| compound | symmetry | theory | result |
|---|---|---|---|
| Al2 Cl2 I6 Mn1 | C2/m | HSE06 hybrid DFT | largest absolute integrated magnetization in any Mn atomic sphere 4.54 μB |
| CuZnIrO4 | Imma | HSE06 hybrid DFT | largest absolute integrated magnetization in any Cu atomic sphere 0.72 μB; largest absolute integrated magnetization in any Ir atomic sphere 0.50 μB; largest absolute integrated magnetization in any O atomic sphere 0.16 μB |
| KMnICl2 | P21/m | HSE06 hybrid DFT | largest absolute integrated magnetization in any Mn atomic sphere 4.34 μB |
| Ge2 I6 Mn1 | P-31m | HSE06 hybrid DFT | largest absolute integrated magnetization in any Mn atomic sphere 4.62 μB |
| Fr2MnI5 | I4mm | HSE06 hybrid DFT | largest absolute integrated magnetization in any Mn atomic sphere 4.26 μB |
| CaTi2S4 | P-1 | HSE06 hybrid DFT | largest absolute integrated magnetization in any Ti atomic sphere 0.79 μB |
| As1 Cl6 Ni1 Rb1 | P312 | HSE06 hybrid DFT | largest absolute integrated magnetization in any Ni atomic sphere 1.70 μB |
| CaLaMnCrO6 | Pc | HSE06 hybrid DFT | largest absolute integrated magnetization in any Mn atomic sphere 2.55 μB; largest absolute integrated magnetization in any Cr atomic sphere 2.40 μB |
| rubidium silver fluoride Rb3AgF8 | P63mc | HSE06 hybrid DFT | largest absolute integrated magnetization in any F atomic sphere 0.42 μB; largest absolute integrated magnetization in any Ag atomic sphere 0.20 μB |
| cadmium nickel plutonium oxide CdNiPuO6 | C2/c | HSE06 hybrid DFT | largest absolute integrated magnetization in any Pu atomic sphere 1.30 μB; largest absolute integrated magnetization in any Ni atomic sphere 0.88 μB; largest absolute integrated magnetization in any O atomic sphere 0.18 μB |
| C4H6Mn2O6 | P21/c | HSE06 hybrid DFT | largest absolute integrated magnetization in any Mn atomic sphere 4.26 μB |
| sodium copper manganese bromide Na2CuMnBr6 | P1 | HSE06 hybrid DFT | largest absolute integrated magnetization in any Mn atomic sphere 4.53 μB; largest absolute integrated magnetization in any Cu atomic sphere 0.58 μB |
| Cr1 H1 Li1 O5 P1 | P-1 | HSE06 hybrid DFT | largest absolute integrated magnetization in any Cr atomic sphere 2.48 μB |
| Ca1 Mn2 O14 P4 | P1 | HSE06 hybrid DFT | largest absolute integrated magnetization in any Mn atomic sphere 3.29 μB |
| silver copper manganese fluoride AgCuMnF6 | P42nm | HSE06 hybrid DFT | largest absolute integrated magnetization in any Mn atomic sphere 3.34 μB; largest absolute integrated magnetization in any Cu atomic sphere 0.83 μB |
| silver platinum oxide Ag2Pt2O7 | Fd-3m | HSE06 hybrid DFT | largest absolute integrated magnetization in any O atomic sphere 0.25 μB; largest absolute integrated magnetization in any Pt atomic sphere 0.20 μB; largest absolute integrated magnetization in any Ag atomic sphere 0.11 μB |
| Ba4Mn3PuO12 | C2/m | HSE06 hybrid DFT | largest absolute integrated magnetization in any Pu atomic sphere 3.51 μB; largest absolute integrated magnetization in any Mn atomic sphere 2.59 μB |
| potassium zinc oxide K3Zn2O4 | C2/c | HSE06 hybrid DFT | largest absolute integrated magnetization in any O atomic sphere 0.22 μB |
| lithium yttrium chromium oxide LiY2CrO6 | P21/c | HSE06 hybrid DFT | largest absolute integrated magnetization in any Cr atomic sphere 0.91 μB |
| Ba3GaSn2O9 | P-3m1 | HSE06 hybrid DFT | largest absolute integrated magnetization in any O atomic sphere 0.15 μB |
| calcium lanthanum platinum oxide Ca2LaPtO6 | P21/c | HSE06 hybrid DFT | largest absolute integrated magnetization in any Pt atomic sphere 0.40 μB; largest absolute integrated magnetization in any O atomic sphere 0.11 μB |
| Na8Cu5O10 | Cm | HSE06 hybrid DFT | largest absolute integrated magnetization in any Cu atomic sphere 0.69 μB; largest absolute integrated magnetization in any O atomic sphere 0.16 μB |
| Ag3 Br2 Cl6 Co1 | P-1 | HSE06 hybrid DFT | largest absolute integrated magnetization in any Co atomic sphere 2.67 μB; largest absolute integrated magnetization in any Ag atomic sphere 0.36 μB; largest absolute integrated magnetization in any Cl atomic sphere 0.15 μB |
| CuFeP2O7 | P1 | HSE06 hybrid DFT | largest absolute integrated magnetization in any Fe atomic sphere 3.44 μB; largest absolute integrated magnetization in any Cu atomic sphere 0.76 μB |